Simulation summary

compound & space group & theory & remark & result \\
\hline
Ga2Ni2Ca & I4/mmm & r2SCAN & - & hyperbolic bandwidth 0.00 eV; average interband contribution to Im(ε) in the 800–2500 nm range 31 \\
non-crystalline silicon-carbon-nitrogen-hydrogen (45 at.% Si, 23 at.% C, 11 at.% N and 21 at.% H, ρ = 2.408 g/cm³) & - & r2SCAN+rVV10 & a learned potential made the glass; this method failed its lab check; its conductivities tend to be low & thermal conductivity at 100 K from Allen-Feldman theory 0.380 W/m-K; thermal conductivity at 150 K from Allen-Feldman theory 0.579 W/m-K; thermal conductivity at 200 K from Allen-Feldman theory 0.721 W/m-K; thermal conductivity at 250 K from Allen-Feldman theory 0.823 W/m-K; thermal conductivity at 400 K from Allen-Feldman theory 0.994 W/m-K; thermal conductivity at 500 K from Allen-Feldman theory 1.05 W/m-K \\
B33 HfNi & Cmcm & r2SCAN & - & CIE 1976 lightness 78; redness (a*) 0.00; color parameter b* 2; C*ab 2 \\
C15 Ni2Sc & - & LDA & - & density of electronic states g(E) within roughly 0.2 eV on either side of the Fermi level 0.723 states/eV per atom \\